Formula & Space group & Case & Method & Remark & Result \\
\hline
Ni2 Sb2 Sc1 Y1 & Pm, monoclinic & - & HSE06 hybrid DFT & - & theoretical E_g 0.38 eV \\
Br4 Li2 Mg1 & Cmmm, orthorhombic & vacant Mg site (Va_Mg) & r2SCAN with HSE06 band edges & - & zero-phonon line (ZPL) for electron capture at q = -1 3.70 eV; reorganization energy for electron capture by the q = -1 defect 1.64 eV; average phonon energy for electron capture in charge state -1 23 meV; lower bound on the HR factor for electron capture at charge -1 70.7; classical barrier for nonradiative electron capture in the -1 charge state 0.65 eV; vertical emission energy for radiative electron capture by the -1 state 2.06 eV \\
HfTiO4 & I41/a & - & r2SCAN meta-GGA & has imaginary modes & min. phonon freq. (imag. as negative) -34 cm⁻¹; largest phonon frequency in the Brillouin zone 844 cm⁻¹; maximum longitudinal phonon frequency at the Gamma point 837 cm⁻¹ \\
BaPuTi2O6 & Pmmm & - & r2SCAN+U & - & shortest Ti–O bond length 1.95 angstrom; shortest Pu–O bond length 2.54 angstrom; shortest Ba–O bond length 2.71 angstrom \\
La1 O4 Ta1 & P2/c, monoclinic & temperature: 300 K & r2SCAN meta-GGA & - & lattice contribution to the thermal conductivity along a within one grain of size 100 nm 4.4 W/m-K; κ_L ∥ b (within one 100 nm grain) 3.3 W/m-K; intragranular κ_lat along the c axis (grain size 100 nm) 4.7 W/m-K \\
Ag2 I6 O18 Ti1 & R-3, rhombohedral & - & r2SCAN meta-GGA & without LO-TO splitting & highest Γ-point phonon frequency 809 cm⁻¹ \\
P63/mmc Be(10-10) on C2/c Rb2PaF7(001) & - & - & r2SCAN+rVV10 with HSE06 band edges & this method failed a lab check: a barrier's change between two metals on one substrate & n-type barrier height 0.29 eV; p-type barrier height 5.63 eV \\
Y4Co4Al & C2/m & - & r2SCAN meta-GGA & - & ΔE_f -0.20 eV atom⁻¹ \\
BaCaLa2Te4 & P2/m & - & r2SCAN+rVV10 & - & band center ε_5s − E_F of occupied Te states -12.02 eV; per-atom electron population of the occupied Te(5p) states 4.9; band center ε_5p − E_F of occupied Te states -3.74 eV \\
Sc3Zr3FeBi2 & P-62m & - & r2SCAN meta-GGA & - & Sc magnetic moment -0.17 μ_B; Zr magnetic moment -0.07 μ_B; Fe magnetic moment 2.47 μ_B \\
Ag1 Sn1 Sr2 & P4/mmm, tetragonal & - & r2SCAN meta-GGA & - & mean Bader effective charge Q_B of Sr 1.32 e; mean Bader effective charge Q_B of Ag -1.04 e; mean Bader effective charge Q_B of Sn -1.60 e \\
MoGa5 & R-3c & - & r2SCAN meta-GGA & - & per-atom electron population of the occupied Mo(4d) states 5.6; band center ε_4d − E_F of occupied Mo states -2.46 eV; per-atom electron population of the occupied Ga(4s) states 1.0; band center ε_4s − E_F of occupied Ga states -6.58 eV; per-atom electron population of the occupied Ga(4p) states 1.9; band center ε_4p − E_F of occupied Ga states -4.78 eV \\
Bi1 O6 Rh1 Sb1 & P-31c, trigonal & - & r2SCAN meta-GGA & - & plasma energy 1.37 eV; RMS Fermi velocity 1.35 ×10⁵ m/s; product of resistivity and mean free path 38.1 ×10⁻¹⁶ Ω m²; minimum plasma frequency 1.13 eV; ħω_p (max) 1.47 eV; ρλ product along the best axis 34.0 ×10⁻¹⁶ Ω m² \\
Hg3 Se2 Te1 & P3m1, trigonal & - & GGA-PBEsol & - & ΔE_f -0.17 eV atom⁻¹ \\
Mg2 Se4 Sn1 & I-42m, tetragonal & - & GW (G0W0 from r2SCAN) & - & theoretical minimum direct band gap 3.359 eV \\
Ag2 At6 Cu1 Li3 & P31m, trigonal & - & r2SCAN meta-GGA & - & electron effective mass m* 0.16 mₑ \\